Calculations on triclinic MgCr2F12 (P-1) with r2SCAN+U+rVV10 yield a calculated Eg (monolayer) of 0.93 eV and a calculated minimum spin-conserving direct band gap of the monolayer of 0.97 eV.
Calculations on rhombohedral arsenic(III) selenide (R-3m) with r2SCAN+rVV10 yield a calculated Eg (monolayer) of 0.91 eV and a calculated minimum direct band gap of the monolayer of 1.12 eV.
With r2SCAN+rVV10, we obtain for triclinic Sr(ClO4)2·4H2O (P-1) a calculated Eg (monolayer) of 6.49 eV.
With HSE06, we obtain for rhombohedral MgAl2Se2S2 (R-3m) a calculated Eg (monolayer) of 3.40 eV.
With r2SCAN+rVV10, we obtain for rhombohedral SrCaRhSi (R3m) a calculated Eg (monolayer) of 0.00 eV.
With r2SCAN+rVV10, we obtain for monoclinic Ta2WTe6 (C2/m) a calculated Eg (monolayer) of 0.00 eV.
With r2SCAN+rVV10, we obtain for rhombohedral scandium(III) bromide (R-3) a calculated Eg (monolayer) of 3.45 eV and a calculated minimum direct band gap of the monolayer of 3.52 eV.
Calculations on monoclinic MnH2C6O4S (C2/c) with HSE06 yield a calculated Eg (monolayer) of 3.91 eV.
With HSE06, we obtain for tetragonal RaAu2F12 (P-4m2) a calculated Eg (monolayer) of 4.46 eV.